Computed values

With r2SCAN meta-GGA, we obtain for AuMgO$_{2}$ (Cmmm) a conventional cell volume (16 atoms) of 191.4 Å³.
With r2SCAN+rVV10, we obtain for MgCdTe2 (P-4m2) a conventional cell volume (4 atoms) of 135.9 Å³ and a volume per atom of 33.97 Å³.
With DFT-LDA, we obtain for AuRh$_{5}$ (P4/mmm) a conventional cell volume of 83.41 Å³ and a number of atoms in the cell of 6.
With r2SCAN+rVV10, we obtain for HgIn4Te3 (P2/c) a conventional cell volume of 467.8 Å³ and a number of atoms in the cell of 16.
Calculations on Si$_{2}$CGe (I$\bar{4}$2d) with SevenNet-0 (machine-learned potential) yield a conventional cell volume of 239.2 Å³, a number of atoms in the cell of 16 and a volume per atom of 14.95 Å³.
With SevenNet-l3i5 (machine-learned potential), we obtain for Li$_{2}$PbF$_{6}$ (lithium hexafluoroplumbate(IV)) (P$\bar{3}$1m) a conventional cell volume of 107.6 Å³, a number of atoms in the cell of 9 and a volume per atom of 11.96 Å³.
Calculations on Ni$_{2}$MnP (Fm$\bar{3}$m) with DFT (PBE) yield a conventional cell volume of 184.6 Å³ and a number of atoms in the cell of 16.
With HSE06 hybrid DFT, we obtain for Lu2CoMnO6 (P21/c) a conventional cell volume of 212.6 Å³, a number of formula units Z of 2 and a volume per atom of 10.63 Å³.